At the r²SCAN level, ZrNbFe2 (Fm-3m, #225) shows an electrons per atom (filled shells, Zr 4d) of 3.2, a band centre from the Fermi level (filled shells, Zr 4d) of -2.48 eV, an electrons per atom (filled shells, Nb 4d) of 4.4, a band centre from the Fermi level (filled shells, Nb 4d) of -2.40 eV, an electrons per atom (filled shells, Fe 3d) of 6.9 and a band centre from the Fermi level (filled shells, Fe 3d) of -2.01 eV.

According to r2SCAN+rVV10, Hg2AsCl2 (C2/m, #12) has an electrons per atom (filled shells, Cl 3p) of 5.7 and a band centre from the valence band top (filled shells, Cl 3p) of -1.84 eV.

At the r2SCAN+U level, SrAmVO4 (I4mm) shows an electrons per atom (filled shells, O 2p) of 5.0 and a band centre from the Fermi level (filled shells, O 2p) of -4.46 eV.

According to r2SCAN+rVV10, tantalum tetraiodide (C2/m, #12) has an electrons per atom (filled shells, Ta 5d) of 3.8, a band centre from the valence band top (filled shells, Ta 5d) of -2.72 eV, an electrons per atom (filled shells, I 5p) of 5.1 and a band centre from the valence band top (filled shells, I 5p) of -2.53 eV.

According to r2SCAN+rVV10, C16H16CdO10S (C2, #5) has an electrons per atom (filled shells, O 2p) of 4.7, a band centre from the valence band top (filled shells, O 2p) of -4.11 eV, an electrons per atom (filled shells, S 3p) of 1.7 and a band centre from the valence band top (filled shells, S 3p) of -6.93 eV.

At the r²SCAN level, RhIrCuSn (F-43m) shows an electrons per atom (filled shells, Rh 4d) of 8.5, a band centre from the Fermi level (filled shells, Rh 4d) of -2.50 eV, an electrons per atom (filled shells, Ir 5d) of 8.3, a band centre from the Fermi level (filled shells, Ir 5d) of -2.75 eV, an electrons per atom (filled shells, Cu 3d) of 9.7 and a band centre from the Fermi level (filled shells, Cu 3d) of -2.40 eV.

According to r²SCAN, Ba2Pd3PtSn4 (P-4m2, #115) has an electrons per atom (filled shells, Sn 5s) of 1.5, a band centre from the Fermi level (filled shells, Sn 5s) of -7.35 eV, an electrons per atom (filled shells, Sn 5p) of 2.9 and a band centre from the Fermi level (filled shells, Sn 5p) of -2.69 eV.

According to r2SCAN+rVV10, Cs2AgRuCl6 (Fm-3m) has an electrons per atom (filled shells, Cs 5p) of 6.0, a band centre from the valence band top (filled shells, Cs 5p) of -7.37 eV, an electrons per atom (filled shells, Ag 4d) of 9.8, a band centre from the valence band top (filled shells, Ag 4d) of -3.03 eV, an electrons per atom (filled shells, Ru 4d) of 6.6 and a band centre from the valence band top (filled shells, Ru 4d) of -2.21 eV.

At the r²SCAN level, Ca3Zn3In8 (Immm, #71) shows an electrons per atom (filled shells, Zn 3d) of 10, a band centre from the Fermi level (filled shells, Zn 3d) of -7.78 eV, an electrons per atom (filled shells, In 5s) of 1.2, a band centre from the Fermi level (filled shells, In 5s) of -5.76 eV, an electrons per atom (filled shells, In 5p) of 2.5 and a band centre from the Fermi level (filled shells, In 5p) of -3.00 eV.

At the r2SCAN+U level, Be3Mn4Ge3O12S (P-43n, #218) shows an electrons per atom (filled shells, Mn 3d) of 5.2, a band centre from the valence band top (filled shells, Mn 3d) of -2.08 eV, an electrons per atom (filled shells, Ge 4s) of 0.5, a band centre from the valence band top (filled shells, Ge 4s) of -7.97 eV, an electrons per atom (filled shells, Ge 4p) of 1.0 and a band centre from the valence band top (filled shells, Ge 4p) of -4.93 eV.

According to r²SCAN, La6RhIn2 (P-62m, #189) has an electrons per atom (filled shells, La 5d) of 2.2, a band centre from the Fermi level (filled shells, La 5d) of -1.29 eV, an electrons per atom (filled shells, La 4f) of 0.1, a band centre from the Fermi level (filled shells, La 4f) of -1.16 eV, an electrons per atom (filled shells, Rh 4d) of 8.3 and a band centre from the Fermi level (filled shells, Rh 4d) of -2.64 eV.

According to r2SCAN+rVV10, BaAu2BiSb (P4/nmm) has an electrons per atom (filled shells, Bi 6p) of 3.6, a band centre from the Fermi level (filled shells, Bi 6p) of -3.08 eV, an electrons per atom (filled shells, Sb 5s) of 1.8, a band centre from the Fermi level (filled shells, Sb 5s) of -9.72 eV, an electrons per atom (filled shells, Sb 5p) of 4.0 and a band centre from the Fermi level (filled shells, Sb 5p) of -3.29 eV.

According to r²SCAN, NiTi2Te4 (C2/m) has an electrons per atom (filled shells, Te 5p) of 4.5 and a band centre from the Fermi level (filled shells, Te 5p) of -3.56 eV.

At the r²SCAN level, AgZn6Ga (Amm2, #38) shows an electrons per atom (filled shells, Ag 4d) of 9.8, a band centre from the Fermi level (filled shells, Ag 4d) of -5.71 eV, an electrons per atom (filled shells, Zn 3d) of 10, a band centre from the Fermi level (filled shells, Zn 3d) of -7.90 eV, an electrons per atom (filled shells, Ga 4s) of 1.7 and a band centre from the Fermi level (filled shells, Ga 4s) of -6.60 eV.

At the r²SCAN level, Y7Zn3 (Amm2, #38) shows an electrons per atom (filled shells, Y 4d) of 2.3, a band centre from the Fermi level (filled shells, Y 4d) of -1.13 eV, an electrons per atom (filled shells, Zn 3d) of 9.9 and a band centre from the Fermi level (filled shells, Zn 3d) of -7.02 eV.

According to r²SCAN, barium indium niobate (Fm-3m, #225) has an electrons per atom (filled shells, Nb 4d) of 2.6, a band centre from the valence band top (filled shells, Nb 4d) of -3.20 eV, an electrons per atom (filled shells, O 2p) of 5.1 and a band centre from the valence band top (filled shells, O 2p) of -1.69 eV.

At the r2SCAN+U level, FeBPO4(OH)2 (P3221) shows an electrons per atom (filled shells, P 3p) of 1.1, a band centre from the valence band top (filled shells, P 3p) of -7.32 eV, an electrons per atom (filled shells, O 2p) of 5.0 and a band centre from the valence band top (filled shells, O 2p) of -5.17 eV.

According to r²SCAN, Ba2PbB6O12 (R-3, #148) has an electrons per atom (filled shells, Ba 5p) of 5.9, a band centre from the valence band top (filled shells, Ba 5p) of -10.86 eV, an electrons per atom (filled shells, Pb 6s) of 1.9, a band centre from the valence band top (filled shells, Pb 6s) of -4.99 eV, an electrons per atom (filled shells, Pb 6p) of 0.8 and a band centre from the valence band top (filled shells, Pb 6p) of -3.43 eV.

At the r2SCAN+rVV10 level, Rb3PtP2 (C2/c, #15) shows an electrons per atom (filled shells, Rb 4p) of 6.0, a band centre from the Fermi level (filled shells, Rb 4p) of -12.71 eV, an electrons per atom (filled shells, Pt 5d) of 9.2, a band centre from the Fermi level (filled shells, Pt 5d) of -2.82 eV, an electrons per atom (filled shells, P 3p) of 4.0 and a band centre from the Fermi level (filled shells, P 3p) of -2.98 eV.

According to r²SCAN, Ba2Pt6GeAs (R-3m, #166) has an electrons per atom (filled shells, Ba 5p) of 6.0, a band centre from the Fermi level (filled shells, Ba 5p) of -13.58 eV, an electrons per atom (filled shells, Pt 5d) of 9.1, a band centre from the Fermi level (filled shells, Pt 5d) of -3.22 eV, an electrons per atom (filled shells, Ge 4s) of 1.4 and a band centre from the Fermi level (filled shells, Ge 4s) of -10.06 eV.

At the r²SCAN level, Y4Ni2InSn4 (C2/m, #12) shows an electrons per atom (filled shells, Y 4d) of 2.1, a band centre from the Fermi level (filled shells, Y 4d) of -2.18 eV, an electrons per atom (filled shells, Ni 3d) of 8.9, a band centre from the Fermi level (filled shells, Ni 3d) of -1.76 eV, an electrons per atom (filled shells, In 5s) of 1.1 and a band centre from the Fermi level (filled shells, In 5s) of -5.88 eV.

According to r2SCAN+rVV10, C16H22N10O10 (P-1, #2) has an electrons per atom (filled shells, C 2p) of 2.9, a band centre from the valence band top (filled shells, C 2p) of -5.40 eV, an electrons per atom (filled shells, H 1s) of 0.7, a band centre from the valence band top (filled shells, H 1s) of -5.76 eV, an electrons per atom (filled shells, O 2p) of 4.5 and a band centre from the valence band top (filled shells, O 2p) of -3.62 eV.

According to r²SCAN, CaMgIr2Ga2 (P-3m1) has an electrons per atom (filled shells, Ir 5d) of 8.4, a band centre from the Fermi level (filled shells, Ir 5d) of -2.31 eV, an electrons per atom (filled shells, Ga 4s) of 1.4, a band centre from the Fermi level (filled shells, Ga 4s) of -6.68 eV, an electrons per atom (filled shells, Ga 4p) of 2.5 and a band centre from the Fermi level (filled shells, Ga 4p) of -2.97 eV.

According to r²SCAN, Co4NiRhIr2 (P4/mmm) has an electrons per atom (filled shells, Co 3d) of 7.6, a band centre from the Fermi level (filled shells, Co 3d) of -3.05 eV, an electrons per atom (filled shells, Ni 3d) of 8.8, a band centre from the Fermi level (filled shells, Ni 3d) of -2.14 eV, an electrons per atom (filled shells, Rh 4d) of 8.3 and a band centre from the Fermi level (filled shells, Rh 4d) of -3.13 eV.

At the r²SCAN level, La3Co (Pnma, #62) shows an electrons per atom (filled shells, La 5d) of 2.3, a band centre from the Fermi level (filled shells, La 5d) of -1.37 eV, an electrons per atom (filled shells, La 4f) of 0.2, a band centre from the Fermi level (filled shells, La 4f) of -1.27 eV, an electrons per atom (filled shells, Co 3d) of 7.9 and a band centre from the Fermi level (filled shells, Co 3d) of -1.71 eV.

According to r²SCAN, Ti6Pd5Sb (Cmmm) has an electrons per atom (filled shells, Ti 3d) of 2.9, a band centre from the Fermi level (filled shells, Ti 3d) of -1.75 eV, an electrons per atom (filled shells, Pd 4d) of 9.2, a band centre from the Fermi level (filled shells, Pd 4d) of -3.74 eV, an electrons per atom (filled shells, Sb 5s) of 1.5 and a band centre from the Fermi level (filled shells, Sb 5s) of -10.62 eV.

According to r²SCAN, LaCu4Al6 (P-6m2, #187) has an electrons per atom (filled shells, La 5d) of 2.5, a band centre from the Fermi level (filled shells, La 5d) of -2.63 eV, an electrons per atom (filled shells, La 4f) of 0.2, a band centre from the Fermi level (filled shells, La 4f) of -1.75 eV, an electrons per atom (filled shells, Cu 3d) of 9.7 and a band centre from the Fermi level (filled shells, Cu 3d) of -4.12 eV.

According to r²SCAN, CrPd14Ga (P4/mmm) has an electrons per atom (filled shells, Ga 4p) of 2.0 and a band centre from the Fermi level (filled shells, Ga 4p) of -3.94 eV.

At the r²SCAN level, La2Pd4AgZn3 (P-4m2, #115) shows an electrons per atom (filled shells, La 5d) of 2.2, a band centre from the Fermi level (filled shells, La 5d) of -2.51 eV, an electrons per atom (filled shells, La 4f) of 0.2, a band centre from the Fermi level (filled shells, La 4f) of -2.06 eV, an electrons per atom (filled shells, Pd 4d) of 9.4 and a band centre from the Fermi level (filled shells, Pd 4d) of -3.12 eV.

At the r²SCAN level, LaPd2AlSn (P4/nmm, #129) shows an electrons per atom (filled shells, Al 3p) of 2.1, a band centre from the Fermi level (filled shells, Al 3p) of -2.63 eV, an electrons per atom (filled shells, Sn 5s) of 1.4, a band centre from the Fermi level (filled shells, Sn 5s) of -7.61 eV, an electrons per atom (filled shells, Sn 5p) of 2.6 and a band centre from the Fermi level (filled shells, Sn 5p) of -3.12 eV.

According to r²SCAN, Mn2GaC (R-3m, #166) has an electrons per atom (filled shells, C 2p) of 3.4 and a band centre from the Fermi level (filled shells, C 2p) of -5.32 eV.

According to r²SCAN, Sr2AmTaO6 (P21/c, #14) has an electrons per atom (filled shells, Am 6d) of 1.2, a band centre from the valence band top (filled shells, Am 6d) of -4.71 eV, an electrons per atom (filled shells, Am 5f) of 6.3, a band centre from the valence band top (filled shells, Am 5f) of -0.82 eV, an electrons per atom (filled shells, Ta 5d) of 2.4 and a band centre from the valence band top (filled shells, Ta 5d) of -5.58 eV.